Simulation summary

In4Al4S7I in P1, middle pair by PBEsol → shortest distance between the two I atoms 4.253 Å